Calculated properties

| Formula | Symmetry | Functional | Result |
|---|---|---|---|
| YbCl<sub>2</sub> | Pbca | rev-vdW-DF2 | cell volume V 585.8 Å³; number of atoms in the cell 24; volume per atom 24.41 Å³ |
| Ni<sub>3</sub>O<sub>8</sub> | R-3 | DFT (r2SCAN) | cell volume V (hexagonal axes, Z = 3) 301.6 Å³; volume per atom 9.140 Å³ |